DFT results

crystal & space group & method & remark & net magnetic moment [μB/formula unit] \\
\hline
Ba3IrC & Cmcm & r2SCAN+rVV10 & - & 0.96 \\
FeCoIn & P63/mmc & PBEsol & another spin order may be lower & 3.50 \\
I$_{5}$K$_{2}$Mn & No. 107 & HSE06 & - & 4.0 \\
CoFe$_{4}$NiPt$_{2}$ & No. 160 & r2SCAN & another spin order may be lower & 15.35 \\
CoMnNiPd & No. 99 & WC & another spin order may be lower & 6.50 \\
Cu$_{2}$FeO$_{4}$ & No. 74 & r2SCAN+U & - & 0.00 \\
TeTi$_{2}$ & No. 12 & r2SCAN & - & 0.00 \\
NbO$_{7}$PZr & No. 147 & r2SCAN & - & 0.00 \\
Hf$_{3}$N$_{4}$Zr & No. 194 & r2SCAN & - & 0.00 \\
AcBO$_{3}$ & No. 62 & r2SCAN & - & 0.00 \\
O$_{3}$PtTi & No. 2 & r2SCAN+U & - & 0.00 \\
O$_{6}$PbRuSc$_{2}$ & No. 146 & optB88-vdW & another spin order may be lower & 2.00 \\
Cl$_{4}$MoV & No. 13 & r2SCAN+U+rVV10 & - & 0.00 \\
MnSbSe2I & C2/m & PBEsol & other calculations of this phase find no net moment & 5.0 \\
Ag$_{2}$BaHfS$_{4}$ & No. 23 & r2SCAN & - & 0.00 \\
Ca$_{2}$OSe & No. 129 & r2SCAN & - & 0.00 \\
cesium dithionate (Cs$_{2}$S$_{2}$O$_{6}$) & No. 186 & r2SCAN+rVV10 & - & 0.00 \\
As$_{4}$K$_{6}$Tc & No. 186 & r2SCAN+rVV10 & - & 1.00 \\
ScSe3 & P21/m & rev-vdW-DF2 & - & 0.00 \\
TlSr7Mg16O24 & Fmmm & r2SCAN & - & 0.00 \\
trippkeite (copper(II) metaarsenite) & - & LDA & in its own antiferromagnetic order & 0.00 \\
BaCr2B2O7 & C2 & r2SCAN & - & 0.00 \\
tetragonal erbium orthophosphate & - & r2SCAN & other calculations of this phase find no net moment & 3.0 \\
Al$_{2}$Ge$_{2}$Mg & No. 164 & r2SCAN & - & 0.00 \\
HgCr2S4 & Fd-3m & r2SCAN & - & 6.00 \\
Ca2CuCd2P3 & P63/mmc & r2SCAN+rVV10 & - & 0.00 \\
chalcopyrite LiInS2 & I-42d & r2SCAN+rVV10 & - & 0.00 \\
B$_{6}$Cr$_{2}$Th & No. 71 & r2SCAN & - & 0.00 \\
hexagonal nickel monosulfide & - & BEEF-vdW & in its own antiferromagnetic order & 0.00 \\
SnTa & No. 62 & r2SCAN & - & 0.00 \\
Ti3N2 & Pbcn & r2SCAN & - & 0.00 \\
Ag$_{2}$Ge$_{3}$Hg$_{3}$S$_{6}$ & No. 119 & r2SCAN+rVV10 & - & 0.00 \\